{"formula": "CoCu2", "sg": "Fm-3m, #225", "xc": "PBE", "remark": "another spin order may be lower", "total magnetic moment per formula unit [μB]": 1.72}
{"formula": "MoPd7", "sg": "Fm-3m, #225", "xc": "r2SCAN", "total magnetic moment per formula unit [μB]": 1.33}
{"formula": "Ta3Nb5", "sg": "P4/mmm, #123", "xc": "r2SCAN", "total magnetic moment per formula unit [μB]": 0.00}
{"formula": "FeNi9Zn2", "sg": "P4/mmm, #123", "xc": "TM", "total magnetic moment per formula unit [μB]": 7.20}
{"formula": "Mo3Te3I", "sg": "R-3, #148", "xc": "r2SCAN", "total magnetic moment per formula unit [μB]": 0.00}
{"formula": "Ba2TiO4", "sg": "P21/c", "xc": "r2SCAN", "total magnetic moment per formula unit [μB]": 0.00}
{"formula": "Ti2PdIn", "sg": "P21/m", "xc": "r2SCAN", "total magnetic moment per formula unit [μB]": 0.00}
{"formula": "Ti8Si", "sg": "Pca21, #29", "xc": "r2SCAN", "total magnetic moment per formula unit [μB]": 0.00}
{"formula": "InSn", "sg": "P213", "xc": "r2SCAN", "total magnetic moment per formula unit [μB]": 0.00}
{"formula": "SnVGe2", "sg": "P-4m2, #115", "xc": "PW91", "remark": "another spin order may be lower", "total magnetic moment per formula unit [μB]": 0.96}
{"formula": "VCr3C4", "sg": "Pmmm, #47", "xc": "PBE", "remark": "another spin order may be lower", "total magnetic moment per formula unit [μB]": 3.11}
{"formula": "Ni3Ga", "sg": "Pm-3m", "xc": "rSCAN", "total magnetic moment per formula unit [μB]": 0.96}
{"formula": "LiInSe2", "sg": "R-3m", "xc": "r²SCAN+rVV10", "total magnetic moment per formula unit [μB]": 0.00}
{"formula": "CsMn2P2", "sg": "I4/mmm, #139", "xc": "r2SCAN", "remark": "doubtful: the run may have ended in a false, metastable or unconverged electronic or spin state; other calculations of this phase find no net moment", "total magnetic moment per formula unit [μB]": 4.33}
{"formula": "Lu6Cu23", "sg": "Fm-3m, #225", "xc": "r2SCAN", "total magnetic moment per formula unit [μB]": 0.00}
{"formula": "LaTaF8", "sg": "Cccm", "xc": "r2SCAN", "total magnetic moment per formula unit [μB]": 0.00}
{"formula": "NpPd2Si2", "sg": "I4/mmm, #139", "xc": "MS-B86bl", "remark": "not the ground state", "total magnetic moment per formula unit [μB]": 3.64}
{"formula": "scandium dichloride", "sg": "R3m, #160", "xc": "PBEsol", "remark": "the magnetic order is undecided", "total magnetic moment per formula unit [μB]": 1.0}
{"formula": "MnIrP", "sg": "Pnma, #62", "xc": "PBE", "total magnetic moment per formula unit [μB]": 3.07}
{"formula": "ZnBeS2", "sg": "Pmc21", "xc": "r2SCAN", "total magnetic moment per formula unit [μB]": 0.00}
{"formula": "K4P2O6·4H2O", "sg": "P21/c, #14", "xc": "r²SCAN+rVV10", "total magnetic moment per formula unit [μB]": 0.00}
{"formula": "TiIrGa", "sg": "P63/mmc", "xc": "r²SCAN+rVV10", "total magnetic moment per formula unit [μB]": 0.00}
{"formula": "ScInN2", "sg": "R-3m, #166", "xc": "r2SCAN", "total magnetic moment per formula unit [μB]": 0.00}
{"formula": "LiCrTe2", "sg": "P-3m1, #164", "xc": "PBEsol", "remark": "other calculations of this phase find no net moment", "total magnetic moment per formula unit [μB]": 3.0}